Calculated properties

We ran PBEsol on SrNi2ZnF8 (strontium nickel zinc fluoride) (Cmmm) (remark: doubtful: two programs disagree under PBEsol) and found that its calculated largest energy gap near the Fermi level is 1.088 eV and its calculated E_LUMO − E_HOMO is 1.088 eV.
We ran r2SCAN+rVV10 on Ba2NiZrS5 (barium nickel zirconium sulfide) (Cmc2_1) (T = 300 K) and found that its median heat-carrier speed in the most thermally conductive direction is 1.7 km/s and its median phonon lifetime (heat-carrying modes, κ_max direction) is 7.3 ps.